{"formula": "α-strontium metasilicate", "sg": "C2/c, no. 15", "xc": "r2SCAN+rVV10", "volume of the unit cell [Å³]": 883.2, "number of atoms in the cell": 60}
{"formula": "Na2Li2SnO4", "sg": "C2/m", "xc": "r2SCAN meta-GGA", "cell volume V (18 atoms) [Å³]": 211.9}
{"formula": "TiZr₆GeO₁₆", "sg": "C2, no. 5", "xc": "MACE-MPA-0 (machine-learned potential)", "cell volume V [Å³]": 552.4, "number of formula units Z": 2, "volume per atom [Å³]": 11.51}
{"formula": "InRu₂Hf", "sg": "Fm3̄m, no. 225", "xc": "TM", "unit-cell volume (16 atoms) [Å³]": 262.3, "volume per atom [Å³]": 16.39}
{"formula": "sodium cuprate(III) (NaCuO₂)", "sg": "Cmcm, no. 63", "xc": "r2SCAN+U", "volume of the unit cell [Å³]": 206.1, "number of atoms in the cell": 16, "volume per atom [Å³]": 12.88}
{"formula": "YZrN2", "sg": "R-3m", "xc": "r2SCAN meta-GGA", "unit-cell volume (hexagonal axes, 12 atoms) [Å³]": 157.8, "volume per atom [Å³]": 13.15}
{"formula": "Ti2AgAl8", "sg": "P4/mmm", "xc": "SevenNet-0 (machine-learned potential)", "unit cell volume (Z = 1) [Å³]": 182.7}
{"formula": "Ti3Si", "sg": "Pm-3n", "xc": "rev-vdW-DF2", "conventional cell volume (8 atoms) [Å³]": 122.5}
{"formula": "Mo₂WNb", "sg": "P2/m, no. 10", "xc": "PET-OMat-S (machine-learned potential)", "unit-cell volume (4 atoms) [Å³]": 65.73}
{"formula": "CrTiHf₄N₆", "sg": "Cmmm, no. 65", "xc": "DFT (PBE)", "unit cell volume [Å³]": 265.9, "number of atoms in the cell": 24, "volume per atom [Å³]": 11.08}
{"formula": "GaCr2RhO6", "sg": "R3", "xc": "HSE06 hybrid DFT", "unit cell volume (hexagonal axes) [Å³]": 294.9, "number of atoms in the cell": 30}
{"formula": "Co₃MoTi₄", "sg": "P4/mmm, no. 123", "xc": "DFT (PBEsol)", "unit-cell volume [Å³]": 106.3, "number of formula units Z": 1, "volume per atom [Å³]": 13.28}